Calculated properties

EAM (force field) run on Ta₃WCo₆ intermetallic (P1) (remark: doubtful: it relaxed to a cell whose proportions differ from the given one's by over 8%) finished: volume of the unit cell = 133.2 Å³, number of atoms in the cell = 10